First-principles data

Q: What does r2SCAN+rVV10 give for monolayer In2Se3-oct stacked on monolayer BiTeBr?
A: The interface binding energy is 10.7 meV/Å^2, the interlayer separation is 3.43 angstrom and the interface dipole barrier is 0.0442 eV.

Task: estimate the r2SCAN+rVV10 result for WS2 on HfNCl.
Answer: interface binding energy 15.3 meV/Å^2, interlayer separation 3.38 angstrom and interface dipole barrier 0.0785 eV

Task: estimate the r2SCAN+rVV10 result for monolayer In2Se3-oct stacked on monolayer GeI<sub>2</sub>.
Answer: interface binding energy 11.35 meV/Å^2, interlayer separation 3.629 angstrom and interface dipole barrier 0.137 eV

Q: What does r2SCAN+rVV10 give for monolayer MoSSe stacked on monolayer WTe<sub>2</sub>?
A: The interface binding energy is 17.48 meV/Å^2, the interlayer separation is 3.738 angstrom and the interface dipole barrier is 0.036 eV.

Task: estimate the r2SCAN+rVV10 result for monolayer GeI<sub>2</sub> stacked on monolayer PtS<sub>2</sub>.
Answer: interface binding energy 12.3 meV/Å^2, interlayer separation 3.58 angstrom and interface dipole barrier -0.125 eV

Q: What does r2SCAN+rVV10 give for monolayer ZrS<sub>2</sub> stacked on monolayer ZrSeS?
A: The interface binding energy is 13.47 meV/Å^2, the interlayer separation is 3.305 angstrom and the interface dipole barrier is 0.009 eV.

Task: estimate the r2SCAN+rVV10 result for MoSi2N4 on MoSSe.
Answer: interface binding energy 18.95 meV/Å^2, interlayer separation 3.376 angstrom and interface dipole barrier -0.151 eV

Q: What does r2SCAN+rVV10 give for monolayer GaS stacked on monolayer PtO<sub>2</sub>?
A: The interface binding energy is 15.0 meV/Å^2, the interlayer separation is 3.06 angstrom and the interface dipole barrier is -0.103 eV.

Q: What does r2SCAN+rVV10 give for monolayer ZrSSe stacked on monolayer ZrSeS?
A: The interface binding energy is 13.6 meV/Å^2, the interlayer separation is 3.35 angstrom and the interface dipole barrier is -0.0172 eV.

Task: estimate the r2SCAN+rVV10 result for monolayer LaOCl stacked on monolayer BiOBr.
Answer: interface binding energy 10.4 meV/Å^2, interlayer separation 3.36 angstrom and interface dipole barrier -0.0161 eV

Q: What does r2SCAN+rVV10 give for monolayer WSeS stacked on monolayer HfS<sub>2</sub>?
A: The interface binding energy is 15.62 meV/Å^2, the interlayer separation is 3.318 angstrom and the interface dipole barrier is -0.021 eV.

Q: What does r2SCAN+rVV10 give for monolayer MoS<sub>2</sub> stacked on monolayer WSeS?
A: The interface binding energy is 17.7 meV/Å^2, the interlayer separation is 3.38 angstrom and the interface dipole barrier is 0.0190 eV.